{"compound": "In3AgP2Se2", "space_group": "P-4m2, no. 115", "method": "r2SCAN + SOC", "remark": "The undoped crystal's own electrons and holes change the coefficient by 10 μV/K or more up to 10¹⁸ per cm³ at 600 K and up to 10¹⁹ at 900 K, and the second set's often at heavier doping and lower temperature too. Those values, of which some even have their sign reversed, hang on the gap, and on giving electrons and holes the same relaxation time. r2SCAN usually makes a gap too narrow. HSE06 gives these bands a gap of 0.92 eV", "intrinsic Seebeck coefficient along the a axis at 300 K [μV/K]": -571, "intrinsic Seebeck coefficient along the a axis at 600 K [μV/K]": -265, "intrinsic Seebeck coefficient along the a axis at 900 K [μV/K]": -165, "undoped c-axis Seebeck coefficient at 300 K [μV/K]": -642, "undoped c-axis Seebeck coefficient at 600 K [μV/K]": -345, "undoped c-axis Seebeck coefficient at 900 K [μV/K]": -248}